Computed values

[r2SCAN] monoclinic Ge5OSe4 (space group P21/c): total magnetic moment = 0.00 μB/formula unit
[LDA] tetragonal dimolybdenum nitride (Mo2N) (space group I41/amd): total magnetic moment = 0.00 μB/formula unit
[r2SCAN] tetragonal U2SbN2 (space group I4/mmm): total magnetic moment = 3.00 μB/formula unit
[LDA] tetragonal Pd2NpSi2 (space group I4/mmm) (remark: not the ground state): total magnetic moment = 3.64 μB/formula unit
[r2SCAN+U+rVV10] monoclinic MnHg2I6 (space group P2/c): total magnetic moment = 0.00 μB/formula unit
[r2SCAN] tetragonal Fe2V3 (space group P4/mmm) (remark: doubtful: two programs disagree under PBEsol): total magnetic moment = 1.29 μB/formula unit
[r2SCAN] orthorhombic PtNiV (space group Ama2): total magnetic moment = 0.00 μB/formula unit
[r2SCAN0] trigonal ZnMn2As2 (space group P-3m1) (remark: in its own antiferromagnetic order): total magnetic moment = 0.00 μB/formula unit
[r2SCAN] cubic Rh7Mg4As6 (space group Im-3m): total magnetic moment = 0.00 μB/formula unit
[r2SCAN0] KBePO4 (space group Pna21): total magnetic moment = 0.00 μB/formula unit
[PBE] orthorhombic antimony trioxide (Sb2O3) (space group Cmme): total magnetic moment = 0.00 μB/formula unit
[PBE+U] KFeO2 (space group P212121): total magnetic moment = 0.00 μB/formula unit
[r2SCAN] rhombohedral Ni5Sb (space group R32) (remark: the magnetic order is undecided): total magnetic moment = 0.00 μB/formula unit
[LAK] rutile VO2 (space group P42/mnm): total magnetic moment = 1.00 μB/formula unit
[vdW-DF] CrFe2 (space group P-3m1): total magnetic moment = 3.62 μB/formula unit
[r2SCAN] CaCuSnS2 (space group P21/m): total magnetic moment = 0.00 μB/formula unit